- demicheleite-(Cl) (BiSCl): derived from G₀W₀@r2SCAN (with r2SCAN's spin-orbit coupling added) calculated mismatch between 1.7 eV and the gap by G0W0 with spin-orbit coupling 0.47 eV